Simulation summary

r²SCAN predicts that monoclinic Ag5BiO5 (silver bismuth oxide) (space group C2/m) has a density of electronic states g(E) within roughly 0.4 eV on either side of the Fermi level of 0.324 states/eV per atom.
HSE06 predicts that tetragonal La3O4I (space group P4/mmm) has a calculated Eg^dir of 4.038 eV.
r²SCAN+U+rVV10 gives CrN6H18I7 (space group C2/m) a formation energy per atom of -0.47 eV/atom.
r²SCAN predicts that monoclinic Sr6ZnOs2O12 (strontium zinc osmium oxide) (space group C2/m) has a total magnetic moment per atom of 0.00 μB/atom.
r²SCAN with spin–orbit coupling gives monoclinic CuMo2SbO8 (space group C2/c) (remark: The undoped crystal's own electrons and holes change the coefficient by 10 μV/K or more up to 10¹⁹ per cm³ at 600 K and up to 10²⁰ at 900 K, and the second set's often at heavier doping and lower temperature too. Those values, of which some even have their sign reversed, hang on the gap, and on giving electrons and holes the same relaxation time. r2SCAN usually makes a gap too narrow. HSE06 gives these bands a gap of 1.51 eV; The holes are so heavy that they may hop rather than move in bands, which the calculation assumes) a thermopower S (undoped, best-conducting direction, 600 K) of -596 μV/K, a thermopower S (undoped, best-conducting direction, 900 K) of -428 μV/K, an intrinsic Seebeck coefficient along the second most conductive axis at 600 K of -432 μV/K and an intrinsic Seebeck coefficient along the second most conductive axis at 900 K of -326 μV/K.
r²SCAN predicts that monoclinic BaAs2O6 (space group C2/c) (calculated at 600 K) has a median mean free path Λ of thermal energy carriers of 8.1 nm, a median speed of heat-carrying phonons of 2.2 km/s and a median heat-carrier lifetime of 4.2 ps.
r²SCAN gives tetragonal Ca2Pd3Ga4Ge (calcium palladium gallium germanide) (space group P-4m2) a ρλ along the worst axis of 41.6 ×10⁻¹⁶ Ω m².
r²SCAN gives hexagonal Ca2RuSn3 intermetallic (space group P63/mmc) a solar absorptance at zero transmittance of 44 %, a daylight transmission at 10 nm thickness of 15 %, a hyperbolic spectral bandwidth Δ(ħω) of 0.00 eV and a mean interband ε″ (800–2500 nm) of 20.
r²SCAN gives rhombohedral SrMg2Pd intermetallic (space group R3m) a theoretical density of 3.717 g/cm^3, a nearest-neighbor distance averaged over all atoms of 2.864 Å, a unit-cell parameter a of 4.693 Å, a cell length c of 17.05 Å and a ⟨dNN⟩ (Pd site, 7-fold coordination) of 2.837 Å.
r²SCAN+U predicts that a (100)-oriented triclinic BaFe2(P2O7)2 surface (space group P-1) (O termination above half a layer of Ba and P, from the bulk band edges) has an E_vac − E_VBM of 8.01 eV.
r²SCAN+rVV10 gives monoclinic MnTeSe4 (space group C2/m) a shortest Mn–Se bond length of 2.51 Å and a shortest Te–Se bond length of 2.77 Å.
r²SCAN+rVV10 gives PdTe2Se2 (space group C2/m) a compression modulus of 36 GPa.